Calculated properties

[DFT (r2SCAN)] GaAu6Sr2Si [R-3m, rhombohedral]: EFG Vzz (Sr) = -1.31 ×10²¹ V/m², strontium electric field gradient (EFG) asymmetry parameter = 0.00, absolute value of eQV_zz/h at the strontium nucleus = 9.64 MHz, position of the highest-frequency peak in the strontium NQR spectrum = 1.61 MHz, EFG Vzz (Ga) = -5.27 ×10²¹ V/m², gallium electric field gradient (EFG) asymmetry parameter = 0.00
[r2SCAN+rVV10] AuRb4HBr2 [P2/m, monoclinic]: EFG Vzz (H) = -0.007 ×10²¹ V/m², absolute value of eQV_zz/h at the hydrogen nucleus = 0.0005 MHz, position of the highest-frequency peak in the hydrogen NQR spectrum = 0.0004 MHz
[DFT (r2SCAN)] langbeinite-type W3Mg2Cs2O12: EFG Vzz (W) = 8.36 ×10²¹ V/m², tungsten electric field gradient (EFG) asymmetry parameter = 0.76
[DFT (r2SCAN)] LuCsF4 [Cmcm, orthorhombic]: EFG Vzz (Cs) = -7.27 ×10²¹ V/m², cesium electric field gradient (EFG) asymmetry parameter = 0.46, absolute value of eQV_zz/h at the cesium nucleus = 0.603 MHz, position of the highest-frequency peak in the cesium NQR spectrum = 0.126 MHz, EFG Vzz (Lu) = -18.7 ×10²¹ V/m², lutetium electric field gradient (EFG) asymmetry parameter = 0.04
[DFT (r2SCAN)] La2PtCuZn4 [Amm2]: EFG Vzz (Cu) = 6.98 ×10²¹ V/m², copper electric field gradient (EFG) asymmetry parameter = 0.03, absolute value of eQV_zz/h at the copper nucleus = 37.1 MHz, position of the highest-frequency peak in the copper NQR spectrum = 18.6 MHz
[r2SCAN+rVV10] AgI2Br4 [P1, triclinic]: EFG Vzz (Ag) = 5.51 ×10²¹ V/m², silver electric field gradient (EFG) asymmetry parameter = 0.73
[r2SCAN+rVV10] In3SnBi4 [C2/m]: EFG Vzz (Sn) = -3.93 ×10²¹ V/m², tin electric field gradient (EFG) asymmetry parameter = 0.41
[DFT (r2SCAN)] RhPtZnIn [Pmmm]: EFG Vzz (Rh) = 3.73 ×10²¹ V/m², rhodium electric field gradient (EFG) asymmetry parameter = 0.60, EFG Vzz (Zn) = -2.13 ×10²¹ V/m², zinc electric field gradient (EFG) asymmetry parameter = 0.33, absolute value of eQV_zz/h at the zinc nucleus = 6.28 MHz, position of the highest-frequency peak in the zinc NQR spectrum = 1.84 MHz
[DFT (r2SCAN)] SnInPt2 [Pmmn, orthorhombic]: EFG Vzz (In) = 7.51 ×10²¹ V/m², indium electric field gradient (EFG) asymmetry parameter = 0.29, absolute value of eQV_zz/h at the indium nucleus = 140 MHz, position of the highest-frequency peak in the indium NQR spectrum = 23.2 MHz, EFG Vzz (Sn) = 7.50 ×10²¹ V/m², tin electric field gradient (EFG) asymmetry parameter = 0.19
[DFT (r2SCAN)] AlYS3 [Pnma, orthorhombic]: EFG Vzz (Y) = -5.85 ×10²¹ V/m², yttrium electric field gradient (EFG) asymmetry parameter = 0.35, EFG Vzz (Al) = 1.54 ×10²¹ V/m², aluminum electric field gradient (EFG) asymmetry parameter = 0.17, absolute value of eQV_zz/h at the aluminum nucleus = 5.45 MHz, position of the highest-frequency peak in the aluminum NQR spectrum = 1.63 MHz
[DFT (r2SCAN)] Y3SbO3 [C2/m, monoclinic]: EFG Vzz (Sb) = 3.47 ×10²¹ V/m², antimony electric field gradient (EFG) asymmetry parameter = 0.22, absolute value of eQV_zz/h at the antimony nucleus = 45.5 MHz, position of the highest-frequency peak in the antimony NQR spectrum = 13.5 MHz
[r2SCAN+rVV10] WO(Se2O5)(SeO3) [Cc]: EFG Vzz (W) = -15.5 ×10²¹ V/m², tungsten electric field gradient (EFG) asymmetry parameter = 0.46
[DFT (r2SCAN)] AgNiMg2 [P4/mmm, tetragonal]: EFG Vzz (Mg) = -0.35 ×10²¹ V/m², magnesium electric field gradient (EFG) asymmetry parameter = 0.91, absolute value of eQV_zz/h at the magnesium nucleus = 1.70 MHz, position of the highest-frequency peak in the magnesium NQR spectrum = 0.456 MHz, EFG Vzz (Ni) = 0.80 ×10²¹ V/m², nickel electric field gradient (EFG) asymmetry parameter = 0.00
[DFT (r2SCAN)] AuY2Ge2 [P4/mbm, tetragonal]: EFG Vzz (Y) = -3.93 ×10²¹ V/m², yttrium electric field gradient (EFG) asymmetry parameter = 0.89, EFG Vzz (Ge) = -14.1 ×10²¹ V/m², germanium electric field gradient (EFG) asymmetry parameter = 0.10, absolute value of eQV_zz/h at the germanium nucleus = 66.8 MHz, position of the highest-frequency peak in the germanium NQR spectrum = 11.1 MHz
[DFT (r2SCAN)] Rh2MgY2 [Immm, orthorhombic]: EFG Vzz (Rh) = -11.5 ×10²¹ V/m², rhodium electric field gradient (EFG) asymmetry parameter = 0.48
[DFT (r2SCAN)] Hf4AuZn [P4/mmm]: EFG Vzz (Zn) = -1.78 ×10²¹ V/m², zinc electric field gradient (EFG) asymmetry parameter = 0.00, absolute value of eQV_zz/h at the zinc nucleus = 5.26 MHz, position of the highest-frequency peak in the zinc NQR spectrum = 1.58 MHz